Computed values

* β-Si3N4 in P63/m, P on Si's site next to a vacancy of Si: HSE06 (remark: P_Si–v_Si(-5) may not be converged; P_Si–v_Si can rearrange into a lower defect) net spin moment (charge -5) 0 μB